compound & method & spacing [Å] \\
\hline
Au(111) on Ga2O3(11−20) (corundum structure) & r2SCAN+rVV10 & 2.32 \\